optB88-vdW gives orthorhombic mercuric bromide (HgBr<sub>2</sub>) (#36) (remark: doubtful: it relaxed to a cell whose proportions differ from the given one's by over 8%) a cell volume V (Z = 4) of 341.2 Å³. DFT (PBEsol) predicts that monoclinic Hf<sub>2</sub>Ti<sub>4</sub>PdSb (#6) has a cell volume V of 140.7 Å³ and a number of atoms in the cell of 8. SevenNet-0+D3(BJ) (machine-learned potential) gives rhombohedral ordered Zn<sub>0.5</sub>Cd<sub>0.5</sub>PO<sub>3</sub> (#146) a cell volume V (hexagonal axes) of 448.8 Å³, a number of atoms in the cell of 30 and a volume per atom of 14.96 Å³. revPBE+D3(BJ) gives CsPbI<sub>2</sub>Br perovskite (#123) a cell volume V (5 atoms) of 239.5 Å³.